Within DFT (r2SCAN), Ti4WRh3 (space group P4/mmm, #123) is found to have a colour CIELAB (L*) of 78, a colour CIELAB (a*) of -1, a colour CIELAB (b*) of 5 and a colour CIELAB (C*) of 5.
Within r2SCAN with spin–orbit coupling, Na2AgSb (space group Cmcm) (remark: The undoped crystal's own electrons and holes change the coefficient by 10 μV/K or more up to 10¹⁸ per cm³ at 900 K, and the second set's often at heavier doping and lower temperature too. Those values hang on the gap, and on giving electrons and holes the same relaxation time. r2SCAN usually makes a gap too narrow. HSE06 gives these bands a gap of 0.99 eV) is found to have a undoped Seebeck coefficient (600 K) of -197 μV/K and a undoped Seebeck coefficient (900 K) of -200 μV/K.
KAlP2S6 (space group Fdd2, #43) was studied in r2SCAN+rVV10, where its energy above hull equals 7 meV/atom, its cohesive energy equals 3.81 eV/atom and its density equals 2.08 g/cm³.
Within DFT (r2SCAN), the (100) face of AlTiN2 (space group P4/mmm, #123) (terminated by half a plane of TiN over AlN) is found to have a work function of 2.4 eV.
Within r2SCAN+U, Ac2FePuO8 (space group P-1, #2) is found to have a volume of 15 Å³ per atom.
Within DFT (r2SCAN), CoSi (space group Pnma) (remark: With all its spins parallel, the crystal lies 31 meV per spin above this order in r2SCAN, which is far less than in the model. So its spins don't follow the model, and none of these values can be relied on) is found to have a Neel temperature of 349 K, a mean field temperature of 531 K, a Curie Weiss temperature of -158 K, a magnon bandwidth of 788 meV and a fastest magnon speed of 190 km/s.
Within r2SCAN+rVV10, a SrMg2Sb2 (10-11)/LiTaO3 (11-20) stack is found to have a shortest distance across of 1.94 Å.
Ti5VZn2 (space group I4/mmm) was studied in DFT (r2SCAN), where its interband ε2 (3 eV) equals 16 and its interband ε2 (5 eV) equals 6.3.
Within MACE-MPA-0 (machine-learned potential), Nb3Co3Pt2 (space group Pmm2, #25) is found to have a volume of 15 Å³ per atom.
TaPt (space group Cmcm, #63) ((010)-plane biaxial strain: +3%, cell clamped out of plane) was studied in DFT (r2SCAN), where its mean distance to the nearest neighbour equals 2.718 Å, its shortest distance from Ta to its first shell of neighbours equals 2.718 Å and its longest distance from Ta to its first shell of neighbours equals 2.886 Å.
Rb2ScSe3 (space group Cmcm, #63) was studied in r2SCAN+rVV10, where its quadrupole coupling size (Sc) equals 10.9 MHz and its highest NQR line (Sc) equals 2.33 MHz.
NiIn4 (space group Cmce, #64) was studied in r2SCAN+rVV10, where its density equals 7.74 g/cm³, its energy above competing phases equals 57 meV/atom, its cohesive energy equals 3.17 eV/atom and its states at Fermi level equals 0.50 per eV per atom.
alpha-BP3N6 was studied in hybrid DFT (HSE06), where its calculated band gap equals 6.0 eV.
Within DFT-PBEsol, Sn6Pb2O (space group P-3m1, #164) is found to have a density of states within about 0.2 eV of the Fermi level of 0.583 states/eV per atom.
Sc11Ag4Zn9 (space group Cmmm) was studied in DFT (r2SCAN), where its volume equals 19 Å³ per atom.
wurtzite-derived BeCN2 was studied in DFT (r2SCAN), where its volume equals 6 Å³ per atom.
Within DFT (r2SCAN), Sc2GaAs (space group Cmcm) is found to have a bulk modulus of 84 GPa.
single-layer α-In2Se3 (tetrahedral In down) contacted by Au (111) was studied in r2SCAN+rVV10, where its unrelaxed work of separation equals 0.518 J/m², its spacing equals 2.842 Å, its work function of the contact equals 5.192 eV and its change of vacuum level on adding the sheet equals 0.657 eV.
Within r2SCAN+D3(BJ), InGaSe3 (space group R3m) is found to have a density of states within about 0.2 eV of the Fermi level of 0.171 states/eV per atom.
Within DFT (r2SCAN), Ba2Zn(PO4)2 (space group C2/m, #12) is found to have a volume of 16 Å³ per atom.
Tl3PbCu2F9 (space group C2) was studied in r2SCAN+U, where its electrons per atom (filled shells, Pb 6p) equals 0.7, its band centre from the valence band top (filled shells, Pb 6p) equals -3.61 eV, its electrons per atom (filled shells, Cu 3d) equals 9.1, its band centre from the valence band top (filled shells, Cu 3d) equals -3.04 eV, its electrons per atom (filled shells, F 2p) equals 5.7 and its band centre from the valence band top (filled shells, F 2p) equals -2.90 eV.
Within r2SCAN+rVV10, I-42d SiO2(101) on Fm-3m CaF2(111) is found to have a shortest distance across of 1.60 Å.
Within r2SCAN+U, Ba3Fe2TiO8 (space group Ama2, #40) is found to have a nearest neighbours (Fe–O) of 1.86 Å, a nearest neighbours (Ti–O) of 1.95 Å and a nearest neighbours (Ba–O) of 2.63 Å.
Within DFT (r2SCAN), Rb2Ta3Br9 (space group C2/m, #12) is found to have a magnetic moment of 0.0 μB per atom.
Y3RhTe (space group P21/m) was studied in r2SCAN+rVV10, where its wavelength (dip in reflectance) equals 490 nm and its reflectance (dip in reflectance) equals 34 %.
Within DFT (r2SCAN), Ca2Pd6Te (space group C2/m) is found to have a resistivity times mean free path along worst axis of 23.7 ×10⁻¹⁶ Ω m².
single-layer WSe2 contacted by AuIn2 (111) was studied in r2SCAN+rVV10, where its unrelaxed work of separation equals 0.394 J/m², its spacing equals 3.002 Å, its work function of the contact equals 4.205 eV and its change of vacuum level on adding the sheet equals 0.056 eV.
Within r2SCAN+rVV10 with HSE06 band edges, NdTe (100) on 4H SiC (0001)A (remark: this method failed a lab check: a barrier's change between two metals on one substrate; 4f levels left out) is found to have an electron barrier of 1.50 eV and a hole barrier of 1.65 eV.
Within DFT (r2SCAN), YTiMnGe2 (space group I-4m2) is found to have a states at the Fermi level per eV per atom of its element (Y 4d) of 0.26, a states at the Fermi level per eV per atom of its element (Ti 3d) of 0.70, a states at the Fermi level per eV per atom of its element (Mn 3d) of 0.69, a states at the Fermi level per eV per atom of its element (Ge 4s) of 0.006 and a states at the Fermi level per eV per atom of its element (Ge 4p) of 0.21.
NaAlP2S6 (space group Fdd2, #43) (temperature: 300 K) was studied in DFT (r2SCAN), where its lattice thermal conductivity equals 1.9 W/(m K), its isotopically pure lattice thermal conductivity equals 1.9 W/(m K), its lattice thermal conductivity in 100 nm grains equals 1.4 W/(m K), its lattice thermal diffusivity equals 1.3 mm²/s, its isochoric heat capacity equals 1.48 MJ/(m³ K) and its heat capacity weighted anharmonic linewidth percent of frequency equals 2.5.
Within r2SCAN+rVV10, CuGa3P2Se2 (space group P-4m2, #115) is found to have a formation energy of -0.5 eV per atom.
Sn-119 Moessbauer spectrometry of Heusler Ni2CuSn was studied in DFT (r2SCAN), where its isomer shift against CaSnO3 or SnO2 (Sn) equals 1.31 mm/s and its quadrupole splitting (Sn) equals 0.00 mm/s.